{"formula": "Pd5Ag3", "sg": "Cmmm", "xc": "EAM (force field)", "cell volume V [Å³]": 246.9, "number of atoms in the cell": 16, "volume per atom [Å³]": 15.43}